CuGa$_2$AsS$_2$ (I$\bar{4}$m2)
functional: HSE06
calculated smallest direct band-gap energy E$_g$,dir: 1.17 eV